SnPtSe4 (C2/m), negative charge carriers (e⁻); HSE06 + spin-orbit coupling; thermoelectric power (TEP) at 900 K with doping of 1e+18 per cubic centimetre: -623 uV/K; thermoelectric power (TEP) at 900 K with doping of 1e+19 per cubic centimetre: -539 uV/K; thermoelectric power (TEP) at 900 K with doping of 1e+20 per cubic centimetre: -346 uV/K; thermoelectric power (TEP) at 900 K with doping of 1e+21 per cubic centimetre: -166 uV/K
Sr6CuC2N7 (P21/c), p-type conduction; r2SCAN + spin-orbit coupling (remark: The undoped crystal's own electrons and holes change the coefficient by 10 μV/K or more up to 10¹⁸ per cm³ at 900 K, and the second set's often at heavier doping and lower temperature too. Those values hang on the gap, and on giving electrons and holes the same relaxation time. r2SCAN usually makes a gap too narrow. HSE06 gives these bands a gap of 2.31 eV; The holes are so heavy that they may hop rather than move in bands, which the calculation assumes); thermoelectric power (TEP) at 900 K with doping of 1e+18 per cubic centimetre: 717 uV/K; thermoelectric power (TEP) at 900 K with doping of 1e+19 per cubic centimetre: 611 uV/K; thermoelectric power (TEP) at 900 K with doping of 1e+20 per cubic centimetre: 413 uV/K; thermoelectric power (TEP) at 900 K with doping of 1e+21 per cubic centimetre: 210 uV/K
AgP15 (P-1), p-type conduction; HSE06 + spin-orbit coupling; thermoelectric power (TEP) at 900 K with doping of 1e+18 per cubic centimetre: 685 uV/K; thermoelectric power (TEP) at 900 K with doping of 1e+19 per cubic centimetre: 487 uV/K; thermoelectric power (TEP) at 900 K with doping of 1e+20 per cubic centimetre: 289 uV/K; thermoelectric power (TEP) at 900 K with doping of 1e+21 per cubic centimetre: 90 uV/K
La5AgSe8 (I-4), holes; r2SCAN + spin-orbit coupling; thermoelectric power (TEP) at 900 K with doping of 1e+18 per cubic centimetre: 716 uV/K; thermoelectric power (TEP) at 900 K with doping of 1e+19 per cubic centimetre: 518 uV/K; thermoelectric power (TEP) at 900 K with doping of 1e+20 per cubic centimetre: 319 uV/K; thermoelectric power (TEP) at 900 K with doping of 1e+21 per cubic centimetre: 122 uV/K
D024 Pt3Ti, negative charge carriers (e⁻); r2SCAN + spin-orbit coupling (remark: The undoped crystal's own electrons and holes change the coefficient by 10 μV/K or more up to 10²¹ per cm³ at 300 K, up to 10²¹ at 600 K and up to 10²¹ at 900 K, and the second set's often at heavier doping and lower temperature too. Those values, of which some even have their sign reversed, hang on the overlap, and on giving electrons and holes the same relaxation time. HSE06 gives these bands no gap); thermoelectric power (TEP) at 900 K with doping of 1e+18 per cubic centimetre: 42 uV/K; thermoelectric power (TEP) at 900 K with doping of 1e+19 per cubic centimetre: 42 uV/K; thermoelectric power (TEP) at 900 K with doping of 1e+20 per cubic centimetre: 38 uV/K; thermoelectric power (TEP) at 900 K with doping of 1e+21 per cubic centimetre: 7 uV/K
Dy3InC (Pm-3m), electrons; r2SCAN + spin-orbit coupling (remark: The undoped crystal's own electrons and holes change the coefficient by 10 μV/K or more up to 10²⁰ per cm³ at 300 K, up to 10²⁰ at 600 K and up to 10²¹ at 900 K, and the second set's often at heavier doping and lower temperature too. Those values hang on the overlap, and on giving electrons and holes the same relaxation time. r2SCAN can close a real gap. In the DFT code and without spin-orbit coupling, HSE06 gives these bands no gap); thermoelectric power (TEP) at 900 K with doping of 1e+18 per cubic centimetre: -25 uV/K; thermoelectric power (TEP) at 900 K with doping of 1e+19 per cubic centimetre: -27 uV/K; thermoelectric power (TEP) at 900 K with doping of 1e+20 per cubic centimetre: -44 uV/K; thermoelectric power (TEP) at 900 K with doping of 1e+21 per cubic centimetre: -91 uV/K
huntite-type erbium aluminum borate, negative charge carriers (e⁻); hybrid DFT (HSE06); thermoelectric power (TEP) at 900 K with doping of 1e+18 per cubic centimetre: -770 uV/K; thermoelectric power (TEP) at 900 K with doping of 1e+19 per cubic centimetre: -572 uV/K; thermoelectric power (TEP) at 900 K with doping of 1e+20 per cubic centimetre: -373 uV/K; thermoelectric power (TEP) at 900 K with doping of 1e+21 per cubic centimetre: -173 uV/K
β-magnesium sulfate, negative charge carriers (e⁻); r2SCAN + spin-orbit coupling; thermoelectric power (TEP) at 900 K with doping of 1e+18 per cubic centimetre: -550 uV/K; thermoelectric power (TEP) at 900 K with doping of 1e+19 per cubic centimetre: -353 uV/K; thermoelectric power (TEP) at 900 K with doping of 1e+20 per cubic centimetre: -169 uV/K
TeSe4 (Cc), p-type conduction; r2SCAN + spin-orbit coupling (remark: The undoped crystal's own electrons and holes change the coefficient by 10 μV/K or more up to 10¹⁸ per cm³ at 600 K and up to 10¹⁹ at 900 K, and the second set's often at heavier doping and lower temperature too. Those values hang on the gap, and on giving electrons and holes the same relaxation time. r2SCAN usually makes a gap too narrow. HSE06 gives these bands a gap of 1.09 eV); thermoelectric power (TEP) at 900 K with doping of 1e+18 per cubic centimetre: 216 uV/K; thermoelectric power (TEP) at 900 K with doping of 1e+19 per cubic centimetre: 389 uV/K; thermoelectric power (TEP) at 900 K with doping of 1e+20 per cubic centimetre: 271 uV/K; thermoelectric power (TEP) at 900 K with doping of 1e+21 per cubic centimetre: 83 uV/K
copper cadmium germanium sulfide (I-42m), p-type conduction; HSE06 + spin-orbit coupling; thermoelectric power (TEP) at 900 K with doping of 1e+18 per cubic centimetre: 745 uV/K; thermoelectric power (TEP) at 900 K with doping of 1e+19 per cubic centimetre: 546 uV/K; thermoelectric power (TEP) at 900 K with doping of 1e+20 per cubic centimetre: 350 uV/K; thermoelectric power (TEP) at 900 K with doping of 1e+21 per cubic centimetre: 166 uV/K
sodium hexafluoroantimonate (Fm-3m), p-type conduction; r2SCAN + spin-orbit coupling (remark: The holes are so heavy that they may hop rather than move in bands, which the calculation assumes); thermoelectric power (TEP) at 900 K with doping of 1e+18 per cubic centimetre: 904 uV/K; thermoelectric power (TEP) at 900 K with doping of 1e+19 per cubic centimetre: 706 uV/K; thermoelectric power (TEP) at 900 K with doping of 1e+20 per cubic centimetre: 507 uV/K; thermoelectric power (TEP) at 900 K with doping of 1e+21 per cubic centimetre: 308 uV/K
arsenic pentasulfide (Fdd2), p-type conduction; r2SCAN + spin-orbit coupling; thermoelectric power (TEP) at 900 K with doping of 1e+18 per cubic centimetre: 756 uV/K; thermoelectric power (TEP) at 900 K with doping of 1e+19 per cubic centimetre: 557 uV/K; thermoelectric power (TEP) at 900 K with doping of 1e+20 per cubic centimetre: 359 uV/K; thermoelectric power (TEP) at 900 K with doping of 1e+21 per cubic centimetre: 166 uV/K
orthorhombic rubidium perchlorate, p-type conduction; HSE06 + spin-orbit coupling (remark: The holes are so heavy that they may hop rather than move in bands, which the calculation assumes); thermoelectric power (TEP) at 900 K with doping of 1e+18 per cubic centimetre: 932 uV/K; thermoelectric power (TEP) at 900 K with doping of 1e+19 per cubic centimetre: 734 uV/K; thermoelectric power (TEP) at 900 K with doping of 1e+20 per cubic centimetre: 535 uV/K; thermoelectric power (TEP) at 900 K with doping of 1e+21 per cubic centimetre: 337 uV/K
Li2ZrF6 (P-31m), holes; HSE06 + spin-orbit coupling (remark: The holes are so heavy that they may hop rather than move in bands, which the calculation assumes); thermoelectric power (TEP) at 900 K with doping of 1e+18 per cubic centimetre: 982 uV/K; thermoelectric power (TEP) at 900 K with doping of 1e+19 per cubic centimetre: 784 uV/K; thermoelectric power (TEP) at 900 K with doping of 1e+20 per cubic centimetre: 586 uV/K; thermoelectric power (TEP) at 900 K with doping of 1e+21 per cubic centimetre: 387 uV/K
Hf2NiS4 (Cm), negative charge carriers (e⁻); r2SCAN + spin-orbit coupling (remark: The undoped crystal's own electrons and holes change the coefficient by 10 μV/K or more up to 10¹⁸ per cm³ at 300 K, up to 10¹⁹ at 600 K and up to 10²⁰ at 900 K, and the second set's often at heavier doping and lower temperature too. Those values hang on the gap, and on giving electrons and holes the same relaxation time. r2SCAN usually makes a gap too narrow. HSE06 gives these bands a gap of 0.88 eV); thermoelectric power (TEP) at 900 K with doping of 1e+18 per cubic centimetre: -58 uV/K; thermoelectric power (TEP) at 900 K with doping of 1e+19 per cubic centimetre: -94 uV/K; thermoelectric power (TEP) at 900 K with doping of 1e+20 per cubic centimetre: -260 uV/K; thermoelectric power (TEP) at 900 K with doping of 1e+21 per cubic centimetre: -154 uV/K
SrAgScS3 (P21/m), electrons; r2SCAN + spin-orbit coupling (remark: The undoped crystal's own electrons and holes change the coefficient by 10 μV/K or more up to 10¹⁸ per cm³ at 900 K, and the second set's often at heavier doping and lower temperature too. Those values hang on the gap, and on giving electrons and holes the same relaxation time. r2SCAN usually makes a gap too narrow. HSE06 gives these bands a gap of 1.61 eV); thermoelectric power (TEP) at 900 K with doping of 1e+18 per cubic centimetre: -543 uV/K; thermoelectric power (TEP) at 900 K with doping of 1e+19 per cubic centimetre: -395 uV/K; thermoelectric power (TEP) at 900 K with doping of 1e+20 per cubic centimetre: -204 uV/K; thermoelectric power (TEP) at 900 K with doping of 1e+21 per cubic centimetre: -58 uV/K
HfPbS3 (Pnma), p-type conduction; HSE06 + spin-orbit coupling; thermoelectric power (TEP) at 900 K with doping of 1e+18 per cubic centimetre: 666 uV/K; thermoelectric power (TEP) at 900 K with doping of 1e+19 per cubic centimetre: 468 uV/K; thermoelectric power (TEP) at 900 K with doping of 1e+20 per cubic centimetre: 274 uV/K; thermoelectric power (TEP) at 900 K with doping of 1e+21 per cubic centimetre: 105 uV/K
CsBa2Nb3O10 (P4/mmm), holes; HSE06 + spin-orbit coupling; thermoelectric power (TEP) at 900 K with doping of 1e+18 per cubic centimetre: 754 uV/K; thermoelectric power (TEP) at 900 K with doping of 1e+19 per cubic centimetre: 555 uV/K; thermoelectric power (TEP) at 900 K with doping of 1e+20 per cubic centimetre: 359 uV/K; thermoelectric power (TEP) at 900 K with doping of 1e+21 per cubic centimetre: 180 uV/K
orthorhombic lithium magnesium nitride, negative charge carriers (e⁻); HSE06 + spin-orbit coupling; thermoelectric power (TEP) at 900 K with doping of 1e+18 per cubic centimetre: -623 uV/K; thermoelectric power (TEP) at 900 K with doping of 1e+19 per cubic centimetre: -425 uV/K; thermoelectric power (TEP) at 900 K with doping of 1e+20 per cubic centimetre: -234 uV/K; thermoelectric power (TEP) at 900 K with doping of 1e+21 per cubic centimetre: -83 uV/K
W2CuNdO8 (P-1), p-type conduction; r2SCAN + spin-orbit coupling (remark: The undoped crystal's own electrons and holes change the coefficient by 10 μV/K or more up to 10¹⁸ per cm³ at 900 K, and the second set's often at heavier doping and lower temperature too. Those values hang on the gap, and on giving electrons and holes the same relaxation time. r2SCAN usually makes a gap too narrow. In the DFT code and without spin-orbit coupling, HSE06 gives these bands a gap of 2.52 eV); thermoelectric power (TEP) at 900 K with doping of 1e+18 per cubic centimetre: 690 uV/K; thermoelectric power (TEP) at 900 K with doping of 1e+19 per cubic centimetre: 582 uV/K; thermoelectric power (TEP) at 900 K with doping of 1e+20 per cubic centimetre: 384 uV/K; thermoelectric power (TEP) at 900 K with doping of 1e+21 per cubic centimetre: 185 uV/K
Na3RuH7 (P42/mnm), holes; r2SCAN + spin-orbit coupling (remark: The holes are so heavy that they may hop rather than move in bands, which the calculation assumes); thermoelectric power (TEP) at 900 K with doping of 1e+18 per cubic centimetre: 901 uV/K; thermoelectric power (TEP) at 900 K with doping of 1e+19 per cubic centimetre: 703 uV/K; thermoelectric power (TEP) at 900 K with doping of 1e+20 per cubic centimetre: 504 uV/K; thermoelectric power (TEP) at 900 K with doping of 1e+21 per cubic centimetre: 305 uV/K
LiMgN2H18B3 (P63/m), negative charge carriers (e⁻); r2SCAN + spin-orbit coupling; thermoelectric power (TEP) at 900 K with doping of 1e+18 per cubic centimetre: -643 uV/K; thermoelectric power (TEP) at 900 K with doping of 1e+19 per cubic centimetre: -446 uV/K; thermoelectric power (TEP) at 900 K with doping of 1e+20 per cubic centimetre: -257 uV/K; thermoelectric power (TEP) at 900 K with doping of 1e+21 per cubic centimetre: -106 uV/K
Y3SbO3 (C2/m), p-type conduction; r2SCAN + spin-orbit coupling (remark: The undoped crystal's own electrons and holes change the coefficient by 10 μV/K or more up to 10¹⁸ per cm³ at 600 K and up to 10¹⁹ at 900 K, and the second set's often at heavier doping and lower temperature too. Those values hang on the gap, and on giving electrons and holes the same relaxation time. r2SCAN usually makes a gap too narrow. HSE06 gives these bands a gap of 0.95 eV); thermoelectric power (TEP) at 900 K with doping of 1e+18 per cubic centimetre: 404 uV/K; thermoelectric power (TEP) at 900 K with doping of 1e+19 per cubic centimetre: 412 uV/K; thermoelectric power (TEP) at 900 K with doping of 1e+20 per cubic centimetre: 262 uV/K; thermoelectric power (TEP) at 900 K with doping of 1e+21 per cubic centimetre: 80 uV/K
BaTe2F10 (C2/c), negative charge carriers (e⁻); HSE06 + spin-orbit coupling; thermoelectric power (TEP) at 900 K with doping of 1e+18 per cubic centimetre: -719 uV/K; thermoelectric power (TEP) at 900 K with doping of 1e+19 per cubic centimetre: -521 uV/K; thermoelectric power (TEP) at 900 K with doping of 1e+20 per cubic centimetre: -323 uV/K; thermoelectric power (TEP) at 900 K with doping of 1e+21 per cubic centimetre: -131 uV/K
ScAuCaSe3 (P21/m), negative charge carriers (e⁻); HSE06 + spin-orbit coupling; thermoelectric power (TEP) at 900 K with doping of 1e+18 per cubic centimetre: -8 uV/K; thermoelectric power (TEP) at 900 K with doping of 1e+19 per cubic centimetre: -72 uV/K; thermoelectric power (TEP) at 900 K with doping of 1e+20 per cubic centimetre: -145 uV/K
sodium hexafluoroarsenate (Fm-3m), p-type conduction; HSE06 + spin-orbit coupling (remark: The holes are so heavy that they may hop rather than move in bands, which the calculation assumes); thermoelectric power (TEP) at 900 K with doping of 1e+18 per cubic centimetre: 911 uV/K; thermoelectric power (TEP) at 900 K with doping of 1e+19 per cubic centimetre: 713 uV/K; thermoelectric power (TEP) at 900 K with doping of 1e+20 per cubic centimetre: 514 uV/K; thermoelectric power (TEP) at 900 K with doping of 1e+21 per cubic centimetre: 315 uV/K
AlCa2F7 (Pnma), negative charge carriers (e⁻); HSE06 + spin-orbit coupling; thermoelectric power (TEP) at 900 K with doping of 1e+18 per cubic centimetre: -568 uV/K; thermoelectric power (TEP) at 900 K with doping of 1e+19 per cubic centimetre: -371 uV/K; thermoelectric power (TEP) at 900 K with doping of 1e+20 per cubic centimetre: -184 uV/K
NaCl-type tin monosulfide, negative charge carriers (e⁻); r2SCAN + spin-orbit coupling (remark: The undoped crystal's own electrons and holes change the coefficient by 10 μV/K or more up to 10¹⁹ per cm³ at 300 K, up to 10²⁰ at 600 K and up to 10²⁰ at 900 K, and the second set's often at heavier doping and lower temperature too. Those values hang on the gap, and on giving electrons and holes the same relaxation time. r2SCAN usually makes a gap too narrow. HSE06 gives these bands a gap of 0.15 eV); thermoelectric power (TEP) at 900 K with doping of 1e+18 per cubic centimetre: -20 uV/K; thermoelectric power (TEP) at 900 K with doping of 1e+19 per cubic centimetre: -39 uV/K; thermoelectric power (TEP) at 900 K with doping of 1e+20 per cubic centimetre: -139 uV/K; thermoelectric power (TEP) at 900 K with doping of 1e+21 per cubic centimetre: -81 uV/K
LaZnSbO (P4/nmm), holes; r2SCAN + spin-orbit coupling (remark: The undoped crystal's own electrons and holes change the coefficient by 10 μV/K or more up to 10¹⁹ per cm³ at 300 K, up to 10²⁰ at 600 K and up to 10²⁰ at 900 K, and the second set's often at heavier doping and lower temperature too. Those values, of which some even have their sign reversed, hang on the gap, and on giving electrons and holes the same relaxation time. r2SCAN can close a real gap. HSE06 gives these bands a gap of 0.36 eV); thermoelectric power (TEP) at 900 K with doping of 1e+18 per cubic centimetre: -31 uV/K; thermoelectric power (TEP) at 900 K with doping of 1e+19 per cubic centimetre: -12 uV/K; thermoelectric power (TEP) at 900 K with doping of 1e+20 per cubic centimetre: 132 uV/K; thermoelectric power (TEP) at 900 K with doping of 1e+21 per cubic centimetre: 97 uV/K
ordered Sr0.2Ca0.8Se (C2/m), negative charge carriers (e⁻); r2SCAN + spin-orbit coupling; thermoelectric power (TEP) at 900 K with doping of 1e+18 per cubic centimetre: -638 uV/K; thermoelectric power (TEP) at 900 K with doping of 1e+19 per cubic centimetre: -440 uV/K; thermoelectric power (TEP) at 900 K with doping of 1e+20 per cubic centimetre: -246 uV/K; thermoelectric power (TEP) at 900 K with doping of 1e+21 per cubic centimetre: -83 uV/K
Ga2InAs3 (Cc), negative charge carriers (e⁻); HSE06 + spin-orbit coupling; thermoelectric power (TEP) at 900 K with doping of 1e+18 per cubic centimetre: -280 uV/K; thermoelectric power (TEP) at 900 K with doping of 1e+19 per cubic centimetre: -126 uV/K
cesium hexafluorogermanate (Fm-3m), negative charge carriers (e⁻); HSE06 + spin-orbit coupling; thermoelectric power (TEP) at 900 K with doping of 1e+18 per cubic centimetre: -562 uV/K; thermoelectric power (TEP) at 900 K with doping of 1e+19 per cubic centimetre: -365 uV/K; thermoelectric power (TEP) at 900 K with doping of 1e+20 per cubic centimetre: -179 uV/K